Computed values

- Fe2YSi2 (space group I4/mmm, #139): PBEsol+DMFT at 600 K with a fixed double counting, paramagnetic paramagnet's gap by DMFT 0.0 eV, mass enhancement by DMFT 2.63, electronic heat capacity coefficient γ by DMFT, per formula unit 41.8 mJ/(mol K²), largest instantaneous local moment along one axis by DMFT 2.08 μB, paramagnet's largest lasting local moment along one axis by DMFT 1.26 μB
- amorphous 66.7SiO2-14.7B2O3-12Na2O-6.7Al2O3 (mol%): r2SCAN+rVV10 (remark: a learned potential made the glass) longitudinal speed of sound 5.04 km/s, transverse speed of sound 2.96 km/s
- ordered Sr0.75Ca0.25TiO3 (space group C2, #5), n-type carriers: r2SCAN + spin-orbit coupling Seebeck coefficient at 600 K (doping 1e+18 per cm³) -721 μV/K, Seebeck coefficient at 600 K (doping 1e+19 per cm³) -523 μV/K, Seebeck coefficient at 600 K (doping 1e+20 per cm³) -328 μV/K, Seebeck coefficient at 600 K (doping 1e+21 per cm³) -148 μV/K
- In0.3125Ga0.6875As0.75Sb0.25–GaSb0.3125As0.6875 heterointerface on InP(001): HSE06 + spin-orbit coupling electron barrier from the first layer into the second 0.189 eV, hole barrier from the first layer into the second -0.0563 eV, calculated first layer's gap 0.495 eV, calculated second layer's gap 0.628 eV